Ge2HfO8Sn (space group Cmmm, No. 65) was studied in r2SCAN meta-GGA, where its bulk modulus equals 236 GPa. Be2CdF8K (space group C2/m, No. 12) was studied in r2SCAN meta-GGA, where its m*_DOS (electrons) equals 13 mₑ, its effective density of states for electrons at room temperature equals 1.2e+21 per cm³, its valence-band hole effective mass equals 3.0 mₑ, its valence-band density-of-states effective mass equals 4.6 mₑ, its effective density of states at the valence band edge at room temperature equals 2.5e+20 per cm³ and its separation of the two highest valence bands in the VBM spin channel equals 0.10 eV.